First-principles data

compound	symmetry	functional	result
MnLa2Sb4	P-4m2	r2SCAN+rVV10	D(EF) with spin-orbit interaction 0.33 per eV per atom
NiIrS4	P21/c	DFT (r2SCAN)	D(EF) with spin-orbit interaction 0.16 per eV per atom; binding energy per atom relative to free atoms (SOC included) 4.18 eV atom⁻¹